Simulation summary

tetragonal MnTaMoO₆ (space group P4₂nm), at 300 kelvin | r2SCAN+U | 100 × F_cubic/F_harmonic at classical thermal displacements 15 | 100 × τ_4ph⁻¹/τ_total⁻¹ for heat-carrying modes 11 | Wigner coherence term as a percentage of total κL 12
zircon-type ScAsO₄ (space group I4₁/amd), at 600 kelvin | DFT (r2SCAN) | 100 × F_cubic/F_harmonic at classical thermal displacements 20 | 100 × τ_4ph⁻¹/τ_total⁻¹ for heat-carrying modes 13 | Wigner coherence term as a percentage of total κL 14
trigonal Mn₃Nb₆O₁₁ (space group P-3m1), at 300 kelvin | r2SCAN+U | 100 × F_cubic/F_harmonic at classical thermal displacements 14 | 100 × τ_4ph⁻¹/τ_total⁻¹ for heat-carrying modes 3 | Wigner coherence term as a percentage of total κL 2
tetragonal BaRu₆O₁₂ (space group P4/n), at 300 kelvin | DFT (r2SCAN) | 100 × F_cubic/F_harmonic at classical thermal displacements 16 | 100 × τ_4ph⁻¹/τ_total⁻¹ for heat-carrying modes 7
monoclinic SrPd(PO₄)₂ (space group C2/c), at 600 kelvin | DFT (r2SCAN) | 100 × F_cubic/F_harmonic at classical thermal displacements 20 | 100 × τ_4ph⁻¹/τ_total⁻¹ for heat-carrying modes 19 | Wigner coherence term as a percentage of total κL 30
orthorhombic CaY₂O₄ (space group Cmcm), at 300 kelvin | DFT (r2SCAN) | 100 × F_cubic/F_harmonic at classical thermal displacements 15 | 100 × τ_4ph⁻¹/τ_total⁻¹ for heat-carrying modes 15 | Wigner coherence term as a percentage of total κL 10
rhombohedral Ba₇Fe(BO₃)₆ (space group R-3), at 300 kelvin | r2SCAN+U | 100 × F_cubic/F_harmonic at classical thermal displacements 16 | 100 × τ_4ph⁻¹/τ_total⁻¹ for heat-carrying modes 11 | Wigner coherence term as a percentage of total κL 27
hexagonal V₄Al₂₃ (space group P6₃/mmc), at 600 kelvin | DFT (r2SCAN) | 100 × F_cubic/F_harmonic at classical thermal displacements 22 | 100 × τ_4ph⁻¹/τ_total⁻¹ for heat-carrying modes 8 | Wigner coherence term as a percentage of total κL 32
TcO3F (space group P21/c), at 300 K | r2SCAN+rVV10 | 100 × F_cubic/F_harmonic at classical thermal displacements 13
monoclinic CaBO₂(OH) (space group P2₁/c), at 600 kelvin | DFT (r2SCAN) | 100 × F_cubic/F_harmonic at classical thermal displacements 21 | 100 × τ_4ph⁻¹/τ_total⁻¹ for heat-carrying modes 29 | Wigner coherence term as a percentage of total κL 28
monoclinic Ag₂B₂Se₃S (space group C2), at 300 kelvin | DFT (r2SCAN) | 100 × F_cubic/F_harmonic at classical thermal displacements 18 | 100 × τ_4ph⁻¹/τ_total⁻¹ for heat-carrying modes 28 | Wigner coherence term as a percentage of total κL 22
monoclinic BaP₃ (space group C2/m), at 600 kelvin | DFT (r2SCAN) | 100 × F_cubic/F_harmonic at classical thermal displacements 26 | 100 × τ_4ph⁻¹/τ_total⁻¹ for heat-carrying modes 14 | Wigner coherence term as a percentage of total κL 8